Calculated properties

DFT (r2SCAN) gives Hf4InC2Bi (P-6m2) a Bader partial charge averaged over Hf sites of 1.63 e, a Bader partial charge averaged over In sites of -0.94 e, a Bader partial charge averaged over C sites of -2.31 e and a Bader partial charge averaged over Bi sites of -0.94 e. DFT (r2SCAN) gives K2Ti2O5 (C2/m) a Bader partial charge averaged over K sites of 0.86 e, a Bader partial charge averaged over Ti sites of 2.24 e and a Bader partial charge averaged over O sites of -1.24 e. DFT (r2SCAN) gives Y5NiAg4 (P4/mmm) a Bader partial charge averaged over Y sites of 1.57 e, a Bader partial charge averaged over Ni sites of -1.67 e and a Bader partial charge averaged over Ag sites of -1.54 e. DFT (r2SCAN) gives MgCu2Al (Fm-3m) a Bader partial charge averaged over Mg sites of 1.60 e, a Bader partial charge averaged over Cu sites of -1.26 e and a Bader partial charge averaged over Al sites of 0.93 e.